Mg4Zn3Se5Te2 [R3m]
functional: SevenNet-l3i5 (machine-learned potential)
volume of the conventional unit cell (hexagonal axes, Z = 3): 912.4 Å³
volume per atom: 21.72 Å³

AuCuLaGe2 [I-4m2]
functional: r²SCAN
conventional cell volume: 195.4 Å³
number of formula units Z: 2

Ag2HfBaSb4 [P4mm]
functional: GGA-PBEsol
volume of the conventional unit cell (8 atoms): 208.2 Å³
volume per atom: 26.03 Å³

Au2Nb5 [I4/mmm]
functional: GGA-PBEsol
unit cell volume (14 atoms): 243.0 Å³

PtPbF6 [R-3m]
functional: SevenNet-0 (machine-learned potential)
unit cell volume (hexagonal axes): 342.3 Å³
number of formula units Z: 3
volume per atom: 14.26 Å³

NaCl-type ScC
functional: GGA-PBEsol
unit-cell volume (Z = 4): 99.29 Å³
volume per atom: 12.41 Å³

Zn6MgO7 [C2/m]
functional: GGA-PBEsol
conventional cell volume (28 atoms): 271.6 Å³

Ta3ZrGe2 [Fmm2]
functional: PET-OMat-S (machine-learned potential)
unit-cell volume (Z = 4): 424.4 Å³

Zr3Sc2C2O4 [P-3m1]
functional: r²SCAN
volume of the unit cell (11 atoms): 132.3 Å³

Ba3Mg3Sb2AsH3 [R3]
functional: HISS
unit cell volume (hexagonal axes, 36 atoms): 883.5 Å³
volume per atom: 24.54 Å³

SnGeSi4 [Imm2]
functional: PET-MAD-S 1.6 (machine-learned potential)
conventional cell volume: 273.7 Å³
number of atoms in the cell: 12

Ga3Bi3Te4Se2 [P-1]
functional: PET-OMAD-S (machine-learned potential)
cell volume V (12 atoms): 333.2 Å³

vacancy-ordered double perovskite PtK2Br6 [Fm-3m]
functional: GGA-PBE
volume of the conventional unit cell: 1181 Å³
number of formula units Z: 4
volume per atom: 32.79 Å³

V2P [Pnma]
functional: r²SCAN
cell volume V: 150.5 Å³
number of atoms in the cell: 12

face-centered cubic Tm
functional: r²SCAN
remark: doubtful
conventional cell volume: 138.4 Å³
number of atoms in the cell: 4
volume per atom: 34.60 Å³

Mg17Ca2 [R-3m]
functional: r²SCAN
cell volume (hexagonal axes): 1423 Å³
number of formula units Z: 3

CuInTe2 [R-3m]
functional: PET-OMat-S (machine-learned potential)
cell volume (hexagonal axes, 12 atoms): 302.7 Å³
volume per atom: 25.22 Å³

FeAlB2O6 [R-3]
functional: r2SCAN+rVV10
remark: not the ground state
volume of the unit cell (hexagonal axes): 251.9 Å³
number of formula units Z: 3

GaS [Pnnm]
functional: r²SCAN
conventional cell volume (Z = 4): 182.7 Å³
volume per atom: 22.84 Å³

Xe [Im-3m]
functional: MACE-MPA-0+D3(BJ) (machine-learned potential)
unit cell volume: 127.8 Å³
number of atoms in the cell: 2
volume per atom: 63.91 Å³

InAgSr2As2H2 [P-4m2]
functional: r²SCAN
unit-cell volume (Z = 1): 163.2 Å³

GaAlSb2 [P-4m2]
functional: revPBE+D3(BJ)
cell volume: 113.9 Å³
number of formula units Z: 1

Ti4Tc4Si7 [I4/mmm]
functional: r²SCAN
volume of the conventional unit cell (60 atoms): 873.0 Å³
volume per atom: 14.55 Å³

Ni4PdSc [F-43m]
functional: HSEsol
conventional cell volume: 293.3 Å³
number of atoms in the cell: 24
volume per atom: 12.22 Å³